Y3PN5 (space group I4/mcm) | r2SCAN | Y 4d contribution to N(E_F) in states per eV per Y atom: 0.11 | P 3p contribution to N(E_F) in states per eV per P atom: 0.012 | N 2p contribution to N(E_F) in states per eV per N atom: 0.64
Y8Sn3GeTe4 (space group R-3m) | r²SCAN+rVV10 | Y 4d contribution to N(E_F) in states per eV per Y atom: 0.16 | Sn 5s contribution to N(E_F) in states per eV per Sn atom: 0.00 | Sn 5p contribution to N(E_F) in states per eV per Sn atom: 0.18 | Ge 4s contribution to N(E_F) in states per eV per Ge atom: 0.00 | Ge 4p contribution to N(E_F) in states per eV per Ge atom: 0.11 | Te 5s contribution to N(E_F) in states per eV per Te atom: 0.001